DFT results

Calculations on Sr2ZrSnO6 [Pm] with r2SCAN meta-GGA yield a mean distance from the Sn site to its 5 nearest neighbours of 2.040 Å.